trigonal GeSi5 (P3m1)
functional: Tersoff (force field)
unit cell volume: 245.2 Å³
number of formula units Z: 2

orthorhombic Sr6MgAg5 (Immm)
functional: r2SCAN
unit-cell volume: 735.8 Å³
number of formula units Z: 2

trigonal TaMoC (P31m)
functional: r2SCAN
unit cell volume (Z = 3): 117.6 Å³

TiNbN2 (P4/mmm)
functional: LDA
unit-cell volume: 39.13 Å³
number of formula units Z: 1

rhombohedral BiP3 (R3)
functional: MACE-MPA-0 (machine-learned potential)
unit cell volume (hexagonal axes): 289.8 Å³
number of formula units Z: 3
volume per atom: 24.15 Å³

HgCr2O4 (Fd-3m)
functional: r²SCAN+U
unit-cell volume: 658.0 Å³
number of atoms in the cell: 56

tetragonal Ir5Pd (P4/mmm)
functional: MACE-MPA-0 (machine-learned potential)
cell volume: 87.15 Å³
number of atoms in the cell: 6
volume per atom: 14.52 Å³

monoclinic Ti4Mo3 (Cm)
functional: EAM (force field)
unit cell volume (Z = 2): 233.0 Å³

monoclinic Hf2Zr3Ti2N7 (C2/m)
functional: PBEsol
unit-cell volume (Z = 2): 308.8 Å³

monoclinic ZrGe3O8 (P2/m)
functional: MACE-MPA-0 (machine-learned potential)
volume of the conventional unit cell (12 atoms): 127.2 Å³
volume per atom: 10.60 Å³

hexagonal Ni2SnSb (P-6m2)
functional: r²SCAN+rVV10
volume of the unit cell (4 atoms): 67.16 Å³

orthorhombic WMo2VS8 (Pmm2)
functional: LDA
unit-cell volume: 199.2 Å³
number of atoms in the cell: 12

stannite Cu2ZnSnSe4
functional: PBEsol
conventional cell volume: 362.9 Å³
number of formula units Z: 2

SnGeS3 (P21/c)
functional: rVV10
unit cell volume (Z = 4): 503.3 Å³

tetragonal BeCl2 (P-4m2)
functional: r²SCAN+rVV10
volume of the unit cell (3 atoms): 58.20 Å³

hexagonal TaCrMo2N4 (P-6m2)
functional: PBEsol
unit cell volume: 76.53 Å³
number of atoms in the cell: 8